When Na2HfSeO6 (No. 148) (in the unit cell of Na2HfTeO6) is calculated with HISS+SOC, the lowest zone-center optical phonon frequency (negative if imaginary) is 44.64 cm^-1. When Mg6IrAg2 (P-3m1) is calculated with PET-OMAD-S (machine-learned potential), the lowest zone-center optical phonon frequency (negative if imaginary) is 51.46 cm^-1. When strontium monotelluride (SrTe) (No. 194) (pressure: 3 GPa) is calculated with HSE, the lowest zone-center optical phonon frequency (negative if imaginary) is 88.97 cm^-1. When LaPbSbO6 (No. 149) (pressure: 10 GPa) is calculated with BLYP, the lowest zone-center optical phonon frequency (negative if imaginary) is 70.77 cm^-1, the average high-frequency dielectric constant is 4.506, the static refractive index n(0) averaged over directions is 2.123 and the Δn (ne − no) is -0.182. When Cu2Au2Ag (C2/c) (+1.5% biaxial strain in the (001) plane, other dimensions held) is calculated with EAM (force field), the lowest zone-center optical phonon frequency (negative if imaginary) is 43.97 cm^-1. When dimagnesium silicate (Mg2SiO4) (No. 164) (uniaxial strain ε = +1.2% along [1-100]) is calculated with GGA-PBEsol, the lowest zone-center optical phonon frequency (negative if imaginary) is 146.3 cm^-1, the average high-frequency dielectric constant is 2.894 and the static refractive index n(0) averaged over directions is 1.701. Measurements on unstrained Mg2SiO4 (olivine) find a refractive index of 1.651 (at 589 nm, mean index). We ran GGA-PBEsol on BaGa3Al4 (No. 123) and found that its lowest zone-center optical phonon frequency (negative if imaginary) is 71.23 cm^-1, its phonon-limited basal-plane resistivity at room temperature is 12.42 μΩ·cm, its ρph(300 K) along c is 50.76 μΩ·cm, its electron-phonon coupling constant λ is 0.279 and its electronic mean free path at room temperature is 14.17 nm. When LuScIn2N4 (No. 65) is calculated with r²SCAN, the lowest zone-center optical phonon frequency (negative if imaginary) is 101.3 cm^-1. We ran r²SCAN+D3(BJ) on NOClF4 (I4cm) (at 3 GPa) and found that its lowest zone-center optical phonon frequency (negative if imaginary) is 70.64 cm^-1. When Li2SnSTe2 (No. 156) is calculated with GGA-PBEsol, the lowest zone-center optical phonon frequency (negative if imaginary) is 46.13 cm^-1. We ran HSEsol on TiNbMoCu (No. 216) (+1% (001) biaxial strain, out-of-plane dimension fixed) and found that its lowest zone-center optical phonon frequency (negative if imaginary) is 172.6 cm^-1. We ran GGA-PBEsol on CoPt5Cu4 (No. 123) and found that its lowest zone-center optical phonon frequency (negative if imaginary) is 43.62 cm^-1.